According to r2SCAN+rVV10, Th(C2O4)2·4H2O in C2/c has a volume of the unit cell (100 atoms) of 1005 Å³. At the SevenNet-l3i5 (machine-learned potential) level, BaCdSn2O6 in R32 shows a volume of the unit cell (hexagonal axes, Z = 3) of 415.1 Å³. According to DFT (PBEsol), Ge9Si5 in R3m has a volume of the unit cell (hexagonal axes, 42 atoms) of 911.2 Å³. According to rev-vdW-DF2, La2H4BrCl in P2/m has a volume of the unit cell (16 atoms) of 286.3 Å³ and a volume per atom of 17.89 Å³. At the r2SCAN+rVV10 level, Ca2Ga2O2Se3 in P-3m1 shows a volume of the unit cell of 186.3 Å³ and a number of atoms in the cell of 9. At the r2SCAN+rVV10 level, TlZnBr3 in P212121 shows a volume of the unit cell (Z = 4) of 628.0 Å³. At the r2SCAN+rVV10 level, Tl3La2USe6 in C2/m shows a volume of the unit cell of 748.3 Å³ and a number of atoms in the cell of 24. At the r2SCAN meta-GGA level, SrCo2Ga3Al6 in P6/mmm shows a volume of the unit cell of 207.6 Å³ and a number of atoms in the cell of 12. At the DFT (PBEsol) level, Al3P2As in I-4m2 shows a volume of the unit cell of 255.0 Å³ and a number of formula units Z of 2. At the MACE-MPA-0 (machine-learned potential) level, Pb2TaSnO6 in Fm-3m shows a volume of the unit cell (40 atoms) of 567.6 Å³. At the HSE06 hybrid DFT level, CoRh3As4S4 in R3 shows a volume of the unit cell (hexagonal axes) of 560.1 Å³ and a number of formula units Z of 3. According to SevenNet-l3i5 (machine-learned potential), Ti6C3N2 in C2/m has a volume of the unit cell of 240.0 Å³ and a number of formula units Z of 2. According to r2SCAN meta-GGA, V2GaN MAX phase has a volume of the unit cell (8 atoms) of 93.28 Å³. According to HSE06 hybrid DFT, CuHfMoS4 in Imma has a volume of the unit cell of 541.8 Å³ and a number of formula units Z of 4. According to DFT (PBEsol), LaY3Ta2Nb2O16 in C2 has a volume of the unit cell of 595.4 Å³ and a number of formula units Z of 2. According to MACE-MPA-0 (machine-learned potential), Ca2AlIn3O8 in Pm has a volume of the unit cell of 189.2 Å³ and a number of atoms in the cell of 14. At the r2SCAN meta-GGA level, Sc2Mg3Zn3 in Pm shows a volume of the unit cell of 151.1 Å³ and a number of formula units Z of 1. At the r2SCAN+rVV10 level, Ca2AuSb in Fm-3m shows a volume of the unit cell of 412.8 Å³ and a number of atoms in the cell of 16. According to DFT (PBEsol), Hf7C5Cl4 in P-3m1 has a volume of the unit cell (Z = 1) of 255.8 Å³. At the DFT (PBEsol) level, MoPd in P4/nmm shows a volume of the unit cell (Z = 2) of 59.32 Å³. At the HSE06 hybrid DFT level, barium hydride nitride (Ba2NH) in P-3m1 shows a volume of the unit cell (Z = 1) of 92.23 Å³. At the r2SCAN meta-GGA level, Na2AlTaO5 in Pnma shows a volume of the unit cell (36 atoms) of 430.6 Å³. According to DFT (PBE), hexagonal close-packed titanium has a volume of the unit cell of 34.66 Å³ and a number of atoms in the cell of 2. At the r2SCAN+D3(BJ) level, BiSbSSe2 in Cm shows a volume of the unit cell of 545.7 Å³ and a number of formula units Z of 4.